Mn2Ga2Si [P-3m1]; r2SCAN+rVV10; magnetic moment per formula unit 4.81 μB
Ca2PbSnTe4 [R-3m]; DFT-r2SCAN; magnetic moment per formula unit 0.00 μB
Pt8Co2ZnHg [I4/mmm]; DFT-PBEsol (remark: another spin order may be lower); magnetic moment per formula unit 5.43 μB
CaMn2NAs [Cmcm]; DFT-HSE06 (remark: not the ground state); magnetic moment per formula unit 6.43 μB
CuGa3O6 [Pna21]; DFT-r2SCAN; magnetic moment per formula unit 0.00 μB
Ru3O8 [P2_1/c]; r2SCAN+U; magnetic moment per formula unit 0.00 μB
LiMoRh6 [P-6m2]; DFT-r2SCAN; magnetic moment per formula unit 0.00 μB
LiY2NiO6 [P21/c]; DFT-r2SCAN; magnetic moment per formula unit 1.0 μB
K2NiPbO4 [P2/m]; BEEF-vdW (remark: another spin order may be lower); magnetic moment per formula unit 2.0 μB
NiFeCo6 [Cmmm]; DFT-PBEsol (remark: another spin order may be lower); magnetic moment per formula unit 12.78 μB
Ga2ZrTiSe2 [P4mm]; r2SCAN+rVV10 (remark: the magnetic order is undecided); magnetic moment per formula unit 0.00 μB
PdPt2 [I4/mmm]; DFT-r2SCAN; magnetic moment per formula unit 1.04 μB
Mn3Rh13 [Im-3m]; DFT-r2SCAN; magnetic moment per formula unit 0.00 μB
Co3RuGeSi3 [R3]; DFT-r2SCAN (remark: another spin order may be lower); magnetic moment per formula unit 1.25 μB
YBe2Al2 [I4/mmm]; DFT-r2SCAN; magnetic moment per formula unit 0.00 μB
BaPbP [P4/nmm]; DFT-r2SCAN; magnetic moment per formula unit 0.00 μB
AgCl9 [P1]; DFT-PBE; magnetic moment per formula unit 0.00 μB
Mo2CrN [P6_3/mmc]; WC (remark: doubtful: the result may owe much to the strain of another method's geometry; another spin order may be lower); magnetic moment per formula unit 2.05 μB
ScCrTaO7 [Fdd2]; r2SCAN+rVV10; magnetic moment per formula unit 0.00 μB
Mo2Co5Ir [Amm2]; DFT-PBEsol (remark: other calculations of this phase find no net moment); magnetic moment per formula unit 1.46 μB
SrAu2O4 [I4_1/a]; r2SCAN0; magnetic moment per formula unit 0.00 μB
TaIrSn [P-4m2]; DFT-r2SCAN; magnetic moment per formula unit 0.00 μB
RaHgTeS [Cmc21]; DFT-r2SCAN; magnetic moment per formula unit 0.00 μB
YBiAl2O6 [R3]; DFT-r2SCAN; magnetic moment per formula unit 0.00 μB